DFT results

## NiAlAsSe (space group P3̄m1)
r2SCAN+rVV10 results
formation energy from the elements: -0.52 eV/atom

## hexagonal C(0001)/cubic ZrO₂(111)
r2SCAN+rVV10 results
remark: this method failed a lab check: work of separation
W_sep: 0.389 J/m2

## TlAsBr₄ (space group C2/c)
r2SCAN+rVV10 shifted to the HSE06 gap results
absorption threshold for vertical transitions at α = 1 μm⁻¹: 2.91 eV
calculated offset of the absorption onset above the band gap: 0.14 eV
absorption threshold for vertical transitions at α = 10 μm⁻¹: 3.16 eV
589 nm absorption coefficient due to k-conserving transitions: 0.00 per μm
ideal solar conversion efficiency of a 0.5 micron thick PV cell without phonon-assisted absorption: 5.3 %

## CrGa₄ (space group Im3̄m)
PBEsol+Gutzwiller results
quasiparticle mass renormalisation m*/m_DFT within the Gutzwiller approximation (GA): 1.11
Sommerfeld coefficient γ per formula unit in the Gutzwiller approximation: 0.7 mJ/(mol K²)
RMS local magnetic moment along one axis on the most magnetic site (Gutzwiller approximation): 1.83 Bohr magnetons

## MnWSiS₆ (space group P1̄)
r2SCAN+rVV10 results
mass density: 3.86 g/cc
energy relative to the most stable decomposition products: 118 meV atom⁻¹
cohesive energy Ec: 4.61 eV/atom

## indium gallium zinc oxide (space group P2/m), V_{Zn}-Al_{Ga}, compositionally ordered alloy
DFT-r2SCAN results
remark: the host may rearrange around Al_Ga–v_Zn(0); Al_Ga–v_Zn can rearrange into a lower defect
metastable (0/-) charge transition level above the VBM: 0.10 eV

## Ca2RhGe2 (space group P4/mbm)
DFT-r2SCAN results
Vzz at the Ca nucleus: -1.64 ×10²¹ V/m²
η of the EFG at Ca: 0.42
Ca quadrupolar coupling constant CQ (absolute value): 1.62 MHz
highest-frequency Ca NQR line: 0.341 MHz
Vzz at the Rh nucleus: 8.06 ×10²¹ V/m²
η of the EFG at Rh: 0.00

## Ca₂Bi₂O₂Se₃ (space group C2/m)
DFT-r2SCAN results
band center of the strongest IR absorption: 485 1/cm
band strength A of the most intense IR absorption: 1612 km/mol
summed IR intensity ΣI_IR: 6212 km/mol
highest infrared-active longitudinal optical mode frequency: 559 1/cm

## Sr2Mg6Si3 (space group P-62m)
DFT-r2SCAN results
mean net atomic charge of Sr from Bader analysis: 1.36 e
mean net atomic charge of Mg from Bader analysis: 1.28 e
mean net atomic charge of Si from Bader analysis: -3.00 e

## AgMg₂AlSe₄ (space group I4̄2m), point defect Ag_{Mg}, in the growth regime where the defect forms most readily
r2SCAN+rVV10 with HSE06 band edges results
formation energy ΔEf with the Fermi level at the center of the bandgap: 0.27 eV

## Fe₂Pt₃Co₂ (space group C2/m)
DFT-PBEsol results
volume: 12.9 Å³/atom

## C₂₄H₂₂Cl₆N₆O₄Zn (space group C2)
r2SCAN+rVV10 results
calculated energy gap: 4.34 eV

## K5BiCl8 (space group I-4)
r2SCAN+rVV10 results
calculated energy gap: 4.07 eV

## Rb₂Ti(IO₃)₆ (space group R3̄)
DFT-r2SCAN results
phonon free energy at 50 K: 60 meV atom⁻¹
phonon free energy at 100 K: 57 meV atom⁻¹
phonon free energy at 200 K: 43 meV atom⁻¹
phonon free energy at 298 K: 21 meV atom⁻¹
phonon free energy at 600 K: -83 meV atom⁻¹
phonon free energy at 1000 K: -278 meV atom⁻¹

## K₄SeSO₆ (space group P3m1), ε_biax = -3% in the (0001) plane, all other strains zero
DFT-r2SCAN results
strain energy: 9.427 meV atom⁻¹
mean in-plane stress σ∥ (positive = tensile): -2.953 GPa

## matlockite-type PbFBr
rVV10 results
G_Hill: 17.80 GPa
Young's modulus E in the Hill approximation: 47.49 GPa
total-energy difference E − E_Cmcm: -79.57 meV atom⁻¹
isotropic Poisson ratio (VRH): 0.334

## (001)-oriented MnSbSe₂Cl surface (space group C2/m)
DFT-r2SCAN results
surface formation energy: 0.17 J/m2

## wurtzite AlAs (space group P63mc)
DFT-r2SCAN results
remark: signs depend on the cell's orientation
piezoelectric strain constant d15: -0.4 pC/N
piezoelectric strain constant d31: -0.1 pC/N
piezoelectric strain constant d33: 0.0 pC/N

## In2CrVO6 (space group R3)
r2SCAN+U results
volume: 11.2 Å³/atom

## (110)-oriented Ca₂BiF surface (space group P2₁/c), 10.6 Å slab
r2SCAN+D3(BJ)-ATM results
surface ionization energy: 4.01 eV

## CeTh3O8 (space group R-3m)
DFT-HSE06 results
calculated minimum vertical gap between the valence and conduction bands: 3.65 eV
calculated energy gap including spin-orbit interaction: 3.44 eV

## (211)-oriented Cu₃In₂Ga₃P₂S₆ surface (space group I4̄3m)
r2SCAN+rVV10 results
surface formation energy: 0.97 J/m2

## MoNiP₂ (space group P6₃/mmc)
HSE06 with spin–orbit coupling results
Seebeck coefficient Sa of the undoped material at 300 K: -4 μV K⁻¹
Seebeck coefficient Sa of the undoped material at 600 K: -11 μV K⁻¹
Seebeck coefficient Sa of the undoped material at 900 K: -18 μV K⁻¹
undoped c-axis Seebeck coefficient at 300 K: 9 μV K⁻¹
undoped c-axis Seebeck coefficient at 600 K: 16 μV K⁻¹
undoped c-axis Seebeck coefficient at 900 K: 24 μV K⁻¹

## RbAmI6 (space group P-1)
r2SCAN+rVV10 results
formation energy from the elements: -1.06 eV/atom

## CuMnP2Se6 (space group C2)
r2SCAN+rVV10 results
ρλ along the worst axis: 91.1 ×10⁻¹⁶ Ω m²
current spin polarisation P: 100 %

## Ge5C (space group P21), +4.5% uniaxial strain along [010]
DFT-PBEsol results
remark: without LO-TO splitting
highest optical phonon frequency at Γ: 522 1/cm

## TiAu3 (space group I4/mmm)
DFT-r2SCAN results
total magnetic moment per atom: 0.00 Bohr magnetons per atom

## Y₄Se₂S (space group R3̄m)
r2SCAN+rVV10 results
ε1 at 633 nm: -3.2
imaginary permittivity ε″ at 633 nm: 7.4

## Sr₂AgIn₈ (space group P4/mmm)
DFT-r2SCAN results
DOS(EF): 0.50 per eV per atom

## Y₆PdSb₂ (space group P6̄2m), antimony-121 Mössbauer spectra
r2SCAN+rVV10 results
antimony isomer shift referenced to InSb: 1.74 mm/s
electric quadrupole interaction parameter eQV_zz for antimony: 1.41 mm/s
Vzz at the Sb nucleus: -3.22 ×10²¹ V/m²
η of the EFG at Sb: 0.00

## MgIrSn (space group P4/nmm)
DFT-r2SCAN results
plasma frequency ωp: 4.59 eV
r.m.s. Fermi speed: 6.42 ×10⁵ m/s
ρ0λ product: 15.6 ×10⁻¹⁶ Ω m²
minimum plasma energy ħω_p: 4.07 eV
largest intraband plasma frequency: 4.83 eV
electrical resistivity times electron mean free path (ρ·λ) for transport along the best axis: 14.4 ×10⁻¹⁶ Ω m²

## Ga₂GeO₅ (space group Pnnm)
DFT-r2SCAN results
∂Eg/∂p: 36.2 meV/GPa
calculated band gap volume deformation potential: -4.83 eV
calculated V(∂Eg^dir/∂V): -4.83 eV
hydrostatic bulk modulus: 133 GPa